First-principles data

[PBE0] tungsten trisulfide (P4/ncc, no. 130): calculated lowest direct bandgap = 2.102 eV
[PBEsol] AlB3N2P2 (R3m): calculated lowest direct bandgap = 0.946 eV
[HSE06] HfZr2S3Se3 (P3m1, no. 156), ε_[11-20] = -4.5%, uniaxial: calculated lowest direct bandgap = 1.533 eV
[HSE06@PBE] SrGaSnH (P3m1, no. 156), ε_[0001] = +4.5%, uniaxial: calculated lowest direct bandgap = 1.099 eV
[HSE06@PBE] rock-salt magnesium sulfide (Fm-3m, no. 225), pressure: 10 GPa: calculated lowest direct bandgap = 5.910 eV
[PBEsol] HfPtSi (F-43m, no. 216): calculated lowest direct bandgap = 2.137 eV
[HSE06+D3(BJ)] InGaSe2, sheet, +0.75% biaxial strain in its plane: calculated lowest direct bandgap = 2.507 eV
[HSE06@PBE] rock-salt sodium bromide, biaxially strained by +3% in the (111) plane: calculated lowest direct bandgap = 5.045 eV [experiment: unstrained NaBr (rock-salt, Fm-3m): band gap = 7.5 eV (approximate)]